First-principles data

With r2SCAN+rVV10 with HSE06 band edges, we obtain for Fm-3m CaS(100) on R-3m La2GeI2(0001) a VBO (CaS − La₂GeI₂) of 0.0580 eV and a CBO (CaS − La₂GeI₂) of 2.82 eV.
With r2SCAN+U and HSE06, we obtain for Ba₂NiTe₃O₁₂ (R-3m) (remark: has imaginary modes) an electronic part of the relative permittivity (ε_el) of 3.61, a real part of the refractive index of 1.90, a birefringence of 0.011, a reflectivity below the band gap of 0.096, an α_e of 28.8 Å³ per formula unit and a highest longitudinal-optic (LO) polar mode frequency of 807 cm-1.
With PBE0, we obtain for a defect pair of Al incorporated on the Ga sublattice and Al incorporated on the Ga sublattice in monoclinic gallium sesquioxide a binding energy of the complex (> 0 is attractive) for Al_Ga× + Al_Ga× ⇌ (Al_Ga–Al_Ga)× of 0.00 eV.
Calculations on holes in BaCa2V2O8 (R-3) with r2SCAN + spin-orbit coupling (remark: The holes are so heavy that they may hop rather than move in bands, which the calculation assumes) yield a Seebeck coefficient α for a doping density of 1e+18/cm³ at room temperature of 823 uV/K, a Seebeck coefficient α for a doping density of 1e+19/cm³ at room temperature of 625 uV/K, a Seebeck coefficient α for a doping density of 1e+20/cm³ at room temperature of 426 uV/K and a Seebeck coefficient α for a doping density of 1e+21/cm³ at room temperature of 228 uV/K.
With r²SCAN, we obtain for Eu₃MgTa₂O₉ (P-3m1) a 5d-projected electron count per Eu site in the occupied bands of 0.8, a centroid of the occupied Eu 5d PDOS (E_VBM = 0) of -5.95 eV, a 4f-projected electron count per Eu site in the occupied bands of 6.9, a centroid of the occupied Eu 4f PDOS (E_VBM = 0) of -0.14 eV, a 5d-projected electron count per Ta site in the occupied bands of 2.4 and a centroid of the occupied Ta 5d PDOS (E_VBM = 0) of -7.14 eV.
Calculations on PtGe₂Te₂Se₂ (C2/m) with r2SCAN + spin-orbit coupling (remark: The undoped crystal's own electrons and holes change the coefficient by 10 μV/K or more up to 10¹⁸ per cm³ at 300 K, up to 10¹⁹ at 600 K and up to 10²⁰ at 900 K, and the second set's often at heavier doping and lower temperature too. Those values, of which some even have their sign reversed, hang on the gap, and on giving electrons and holes the same relaxation time. r2SCAN usually makes a gap too narrow. HSE06 gives these bands a gap of 0.40 eV) yield a thermoelectric power of the undoped crystal along its lowest-resistivity direction at room temperature of -102 uV/K, a thermoelectric power of the undoped crystal along its lowest-resistivity direction at 600 K of -48 uV/K, a thermoelectric power of the undoped crystal along its lowest-resistivity direction at 900 K of -38 uV/K, a Seebeck coefficient α without doping (second most conductive axis, T = 300 K) of -94 uV/K, a Seebeck coefficient α without doping (second most conductive axis, T = 600 K) of -19 uV/K and a Seebeck coefficient α without doping (second most conductive axis, T = 900 K) of -1 uV/K.
With r²SCAN, we obtain for Hf₂TiVO₈ (Pmmm) a maximum site-projected spin moment of 0.896 μ_B.
With r2SCAN+rVV10, we obtain for NaTlCdTe2 (C2/m) a 6s-projected electron count per Tl site in the occupied bands of 1.9, a centroid of the occupied Tl 6s PDOS (E_VBM = 0) of -4.82 eV, a 6p-projected electron count per Tl site in the occupied bands of 1.2, a 4d-projected electron count per Cd site in the occupied bands of 10, a centroid of the occupied Cd 4d PDOS (E_VBM = 0) of -8.57 eV and a 5s-projected electron count per Te site in the occupied bands of 1.8.
With r2SCAN+rVV10, we obtain for Ba₆Bi₂NF (Fm-3m) an unscreened plasma frequency of 3.30 eV, an rms Fermi velocity ⟨v_F²⟩^(1/2) of 4.82 ×10⁵ m/s and a ρλ of 22.5 ×10⁻¹⁶ Ω m².
Calculations on C₂H₆NO₄RbS₂ (P2₁/c) with r2SCAN+rVV10 yield an enthalpy of formation of -0.73 eV per atom.
Calculations on holes in ZnAl2Se4 (I-4) with r2SCAN + spin-orbit coupling yield a maximum power factor divided by relaxation time at room temperature of 18 ×10¹⁰ W/(m K² s), a maximum power factor divided by relaxation time at 600 K of 42 ×10¹⁰ W/(m K² s) and a maximum power factor divided by relaxation time at 900 K of 54 ×10¹⁰ W/(m K² s).
Calculations on Ba₂Mg₂Bi₂Sb (C2/m) with r2SCAN+rVV10 yield a magnetization M of 0.00 Bohr magnetons per atom.
With r²SCAN, we obtain for Nb₂O₃F₃ (R-3m) a d_NN(Nb–O) of 1.88 Å and a d_NN(Nb–F) of 2.10 Å.
With r2SCAN+rVV10 shifted to the HSE06 gap, we obtain for C16H10HgN4O2 (P-1) a refractive index for 589 nm light polarised at an angle of 53° to the a-axis of 1.62, a refractive index at 17° from [001] at a wavelength of 589 nm of 2.12 and a refractive index at 589 nm in a direction 40° from the b axis of 2.56.
Calculations on K₂AgSbS₄ (Pnn2) with r2SCAN+rVV10 yield a K/G of 1.96, a speed of longitudinal sound waves of 3.55 km/s, a shear wave velocity of 1.95 km/s, a v_m of 2.18 km/s, a Debye characteristic temperature of 218 K and a lower limit of lattice thermal conductivity of 0.47 W/(m·K).
Calculations on Pb(N₃)Br (Pnma) with r2SCAN shifted to the HSE06 gap + spin-orbit coupling yield a static index of refraction (electronic only) of 2.35, an electronic part of the relative permittivity (ε_el) of 5.52, a RI at 589 nm of 2.52, a birefringence in the long-wavelength limit of 0.483, a birefringence at 589 nm of 0.588 and a ν_d of 10.